According to r²SCAN+rVV10, Al$_7$As$_4$PS$_3$ [Pmc2$_1$] has a ρ of 3.04 g/cc, an energy relative to competing phases of 25 meV per atom and an E$_{coh}$ per atom of 4.23 eV/atom.